First-principles data

Compound  Symmetry  System  Method  Remark  Result
C5FeO5  C2/c  at 8 GPa  mBJ  doubtful  hole mass (harmonic mean over directions) 6.494 m_e
AlZn2PdY4  -  (10-10) thin film, about 7 Å thick ({211} on the underlying cubic axes), with In for the outermost Al  DFT (PBEsol)  -  density of states within about 0.2 eV of the Fermi level 0.907 states/eV per atom
2H-WS2  P63/mmc, hexagonal  substitutional N on the S site neighboring substitutional Ta on the W site  r2SCAN meta-GGA  -  binding energy (positive if they attract) (N_S(0) + Ta_W(-1) → N_S–Ta_W(-1)) -0.03 eV; binding energy (positive if they attract) (N_S(-1) + Ta_W(-1) → N_S–Ta_W(-2)) -0.55 eV
RbGeIBr2  P21/m, monoclinic  -  r2SCAN+rVV10  -  mean electron effective mass 0.46 m_e